Calculated properties

Calculations on a missing O atom neighboring O-site F in rutile stannic oxide (P42/mnm) with r²SCAN yield a relative energy of the most stable configuration found at 4.12 Å separation (q = +3, closest pair set to zero) of 0.35 eV, a relative energy of the most stable configuration found at 4.13 Å separation (q = +3, closest pair set to zero) of 0.47 eV, a relative energy of the most stable configuration found at 4.71 Å separation (q = +3, closest pair set to zero) of -0.02 eV and a relative energy of the most stable configuration found at 4.76 Å separation (q = +3, closest pair set to zero) of -0.12 eV.